## alpha-FeSO4 in Cmcm
r2SCAN+U results
EFG Vzz (Fe): 17.6 ×10²¹ V/m²
η of the EFG at Fe: 0.54
EFG Vzz (S): -2.93 ×10²¹ V/m²
η of the EFG at S: 0.23
unsigned quadrupole coupling constant (QCC) of S: 4.91 MHz
max. NQR freq. (S): 2.48 MHz

## potassium yttrium plutonium oxide K2YPuO6 in Fm-3m, #225
r2SCAN shifted to the HSE06 gap results
static refractive index n(0): 2.12
high-frequency dielectric constant: 4.51
index of refraction at 589 nm: 2.26
Abbe no.: 9.2
absorption threshold for vertical transitions at α = 1 μm⁻¹: 3.19 eV
calculated absorption onset energy minus bandgap: 0.03 eV

## barium rhodium silicide BaRh2Si9 in C2/c, #15, (010) surface plane
r2SCAN results
work function: 4.4 eV

## Sr6AgAu5 intermetallic in Cmmm, #65
r2SCAN results
density of states at the Fermi energy including spin-orbit interaction: 0.66 per eV per atom

## magnesium zinc phosphide Mg2ZnP2 in I-42d, #122, (110) surface plane
r2SCAN results
surface ionization energy: 5.2 eV

## barium lanthanum palladium silicide Ba3LaPd3Si20 in Pm-3n, #223
r2SCAN results
ρ_calc: 4.30 g cm⁻³
energy relative to competing phases: 19 meV atom⁻¹
cohesive energy (E_coh): 4.65 eV per atom
D(EF): 0.19 per eV per atom

## As23Te35Se42 glass (at.%)
r2SCAN with HSE06's shift results
remark: a learned potential made the glass; this method failed a lab check: Tauc gap, between like materials
calculated Tauc bandgap Eg: 0.874 eV

## BaCuS2 in P4/mmm
HSE06 results
compression modulus: 55 GPa